First-principles data

Calculations on Ti4VGa5 (P4/mmm) with SevenNet-0 (machine-learned potential) yield a cell volume V of 153.4 Å³ and a number of atoms in the cell of 10.

Calculations on BiAs (R-3c) with r2SCAN+rVV10 yield a unit-cell volume (hexagonal axes, Z = 84) of 5100 Å³.

Calculations on HfNb2TaC4 (P2/m) with PET-OMat-S (machine-learned potential) yield a cell volume V (Z = 1) of 92.91 Å³.

Calculations on wurtzite AlP with GGA-PBEsol yield a volume of the unit cell of 81.85 Å³ and a number of formula units Z of 2.

With SevenNet-0 (machine-learned potential), we obtain for NaBiHf2O6 (R3) a volume of the unit cell (hexagonal axes) of 408.9 Å³ and a number of formula units Z of 3.

Calculations on VSiC2 (P3m1) with GGA-PBEsol yield a cell volume (Z = 2) of 86.44 Å³.

Calculations on MgIn2S4 (Imma) with HSE yield a volume of the unit cell of 619.9 Å³ and a number of atoms in the cell of 28.

With r²SCAN, we obtain for NaYB2C6 (P-6m2) a cell volume of 105.2 Å³ and a number of atoms in the cell of 10.

With r2SCAN+rVV10+SOC, we obtain for CaPdZn (Imma) a conventional cell volume of 222.7 Å³ and a number of atoms in the cell of 12.

Calculations on La8In3Sn (Pmmn) with r²SCAN yield a conventional cell volume (Z = 4) of 1586 Å³ and a volume per atom of 33.04 Å³.

Calculations on SnGeO4 (Cmmm) with GGA-PBEsol yield a conventional cell volume of 129.3 Å³, a number of formula units Z of 2 and a volume per atom of 10.78 Å³.

With r2SCAN+U, we obtain for FeAlO2 (R-3m) a unit-cell volume (hexagonal axes, 12 atoms) of 123.0 Å³ and a volume per atom of 10.25 Å³.

Calculations on Fe3PtNi8 (Pmmm) with EAM (force field) yield a unit cell volume of 134.8 Å³, a number of formula units Z of 1 and a volume per atom of 11.23 Å³.

With HSE12, we obtain for Ni2CuIn (I4/mmm) a unit-cell volume (Z = 2) of 103.9 Å³.

Calculations on Sr3NbSb3O (Pnma) with r2SCAN+rVV10 yield a cell volume (32 atoms) of 1031 Å³ and a volume per atom of 32.21 Å³.

With SevenNet-l3i5 (machine-learned potential), we obtain for Tl6ClBr5 (C2/m) a unit cell volume (Z = 2) of 786.6 Å³.

With r2SCAN+rVV10, we obtain for C8F8 (I4_1/a) a volume of the unit cell of 1509 Å³, a number of atoms in the cell of 128 and a volume per atom of 11.79 Å³.

With r²SCAN, we obtain for Ti3NbC (C2/m) a volume of the unit cell (Z = 4) of 298.4 Å³ and a volume per atom of 14.92 Å³.

Calculations on BaPtAs2 (Cmcm) with r²SCAN yield a cell volume V (16 atoms) of 376.2 Å³ and a volume per atom of 23.51 Å³.

With r2SCAN+U, we obtain for Fe3O4 (Cc) a volume of the conventional unit cell of 605.4 Å³ and a number of atoms in the cell of 56.

With SevenNet-l3i5 (machine-learned potential), we obtain for Mg2AuAg (Fm-3m) a volume of the unit cell (Z = 4) of 290.4 Å³.

Calculations on CuNb2O6 (C2/m) with r²SCAN yield a unit cell volume of 217.4 Å³, a number of formula units Z of 2 and a volume per atom of 12.08 Å³.

With r²SCAN, we obtain for Nb2CN (P3m1) a unit cell volume of 54.56 Å³ and a number of formula units Z of 1.

Calculations on CCl3F3Sn (C2/m) with DFT-LDA yield a cell volume V of 665.6 Å³ and a number of atoms in the cell of 32.

Calculations on PdAgZnAl (F-43m) with r²SCAN yield a volume of the unit cell (16 atoms) of 237.1 Å³.

With r²SCAN, we obtain for Fr2SnI4 (I4/mmm) a cell volume V of 759.9 Å³ and a number of atoms in the cell of 14.

Calculations on trippkeite CuAs2O4 with vdW-DF3-opt2 yield a volume of the unit cell of 418.3 Å³, a number of atoms in the cell of 28 and a volume per atom of 14.94 Å³.

With r²SCAN, we obtain for Ni2As (Cmc2_1) a unit-cell volume of 292.8 Å³ and a number of formula units Z of 8.

Calculations on Ga2AlP2Sb (P3m1) with PBE+D3(BJ) yield a cell volume V (6 atoms) of 138.2 Å³.

With EAM (force field), we obtain for WTiPt2 (Cmmm) a unit cell volume of 130.9 Å³ and a number of atoms in the cell of 8.

Calculations on Heusler LiAg2In with CHGNet 0.3.0 (machine-learned potential) yield a conventional cell volume (Z = 4) of 294.1 Å³.

With r2SCAN+rVV10, we obtain for AsSb2Se4 (R-3m) a unit cell volume (hexagonal axes, 21 atoms) of 535.8 Å³.